La₃RhZn₃Sn₂ intermetallic (P6̄2m) | r²SCAN | calculated Eg: 0.00 eV
Cr₂Mn₃Al intermetallic (P4/mmm), +1.5% equibiaxial strain in (001) | r²SCAN | calculated Eg: 0.00 eV
Na₂CuZnF₈ (sodium copper zinc fluoride) (Cmmm) | HSE06 | calculated Eg: 0.53 eV
InGaAl5N7 (R3m) | DD-r2SCANH | calculated Eg: 3.31 eV